Task: estimate the WC result for calcium oxide (+3% biaxial strain in the (001) plane).
Answer: total energy per atom referenced to zero strain 18.29 meV/atom and mean in-plane stress (negative in compression) 6.604 GPa

Q: What does r²SCAN+D3(BJ) give for CdCl2-type cadmium bromide (+1.5% uniaxial strain along [11-20])?
A: The total energy per atom referenced to zero strain is 0.705 meV/atom and the axial stress under uniaxial loading (tensile positive) is 0.603 GPa.

Q: What does PBEsol give for fluorite-type Ga2Pt (-2% biaxial strain in the (110) plane) (remark: doubtful)?
A: The total energy per atom referenced to zero strain is 6.560 meV/atom.

Q: What does Tersoff (force field) give for 3C-silicon carbide in #216 (+1% biaxial strain in the (001) plane, other dimensions held)?
A: The total energy per atom referenced to zero strain is 3.343 meV/atom and the mean in-plane stress (negative in compression) is 5.067 GPa.

Task: estimate the PBEsol result for a 2D slab of platinum diselenide (+1.2% biaxial strain in its plane).
Answer: total energy per atom referenced to zero strain 3.180 meV/atom and average in-plane stress (tensile positive) 1.112 N/m

Q: What does Stillinger-Weber (force field) give for ordered ZnS0.5Te0.5 in #156 (+1% biaxial strain in the (0001) plane)?
A: The total energy per atom referenced to zero strain is 2.955 meV/atom and the mean in-plane stress (negative in compression) is 1.897 GPa.

Q: What does vdW-DF give for antifluorite sodium sulfide (-2% biaxial strain in the (001) plane)?
A: The total energy per atom referenced to zero strain is 3.569 meV/atom and the mean in-plane stress (negative in compression) is -1.208 GPa.

Task: estimate the PET-OMat-S (machine-learned potential) result for L12 ScAl3 in Pm-3m (+0.8% biaxial strain in the (111) plane).
Answer: total energy per atom referenced to zero strain 1.116 meV/atom and mean in-plane stress (negative in compression) 1.297 GPa